Simulation summary

Formula	Space group	Theory	Calculated band gap volume deformation potential [eV]	Calculated derivative of the smallest direct gap with respect to ln V [eV]
orthorhombic SbF₃ (antimony trifluoride)	P2₁2₁2₁, orthorhombic	r²SCAN	0.37	-0.07